Calculated properties

Si2N2O (space group Cmc21), +2% uniaxial strain along [010] by DFT-PBEsol → ΔE vs. the undeformed cell 3.054 meV per atom, σ_uniaxial (tensile > 0) 4.320 GPa
CdZnSe2 (space group P-4m2), -2% uniaxial strain along [001] by Stillinger-Weber (force field) → ΔE vs. the undeformed cell 2.019 meV per atom, σ_uniaxial (tensile > 0) -1.274 GPa